| formula | space group | theory | result |
|---|---|---|---|
| C10H18Br2N4S2Sn | No. 2 | r2SCAN+D3(BJ) | unit-cell volume 413.7 Å³; number of atoms in the cell 37 |
| TiZn2Al5 | C2/m | DFT (r2SCAN) | unit cell volume (Z = 2) 253.4 Å³ |